* Ba3(PO4)2 (R-3m): r2SCAN+rVV10 maximum acousto-optic figure of merit M_2 for longitudinal waves 1.23 10⁻¹⁵ s³/kg, largest Brillouin scattering figure of merit n⁷p²/ρv 44.1 10⁻⁹ m² s/kg, mean refractive index change per unit pressure 4.60 10⁻³ per GPa, stress-optical constant C_max 2.23 per TPa